Computed values

MnCr2CuN [#123]; DFT (PBEsol) (remark: another spin order may be lower); magnetic moment 0.82 μB per formula unit
FeCN2 [#194]; DFT (r2SCAN); magnetic moment 0.00 μB per formula unit
AmI2 [#14]; DFT (PBEsol); magnetic moment 7.00 μB per formula unit
CrSi [P213]; DFT (PBEsol); magnetic moment 0.00 μB per formula unit
Y3NpH8 [#221]; DFT (r2SCAN) (remark: not the ground state; doubtful: the cells may be in different spin or electronic states, so their differences needn't come from the stated change); magnetic moment 4.06 μB per formula unit
VTe4 [P4/mcc]; r2SCAN+rVV10; magnetic moment 0.00 μB per formula unit
Fe4Ta2O9 [C2]; r2SCAN+U+rVV10; magnetic moment 0.00 μB per formula unit
Zr3As2Se [Immm]; DFT (r2SCAN); magnetic moment 0.00 μB per formula unit
GaVO4 [#63]; r2SCAN+rVV10; magnetic moment 0.00 μB per formula unit
Mn2IrNi3Ga2 [#115]; rev-vdW-DF2; magnetic moment 8.00 μB per formula unit
Ti5GeN4 [#194]; DFT (r2SCAN); magnetic moment 0.00 μB per formula unit
MnAgAu2S4 [#121]; WC (remark: another spin order may be lower); magnetic moment 2.02 μB per formula unit
Mo7TeBr16Cl8 [#8]; r2SCAN+U+rVV10 (remark: the magnetic order is undecided); magnetic moment 2.00 μB per formula unit
LiFeI4 [#82]; LAK (remark: not the ground state); magnetic moment 5.00 μB per formula unit
BaBi2HfO6 [#146]; r2SCANh; magnetic moment 0.00 μB per formula unit
MnFeGe [#59]; hybrid DFT (HSE06) (remark: other calculations of this phase find no net moment); magnetic moment 5.87 μB per formula unit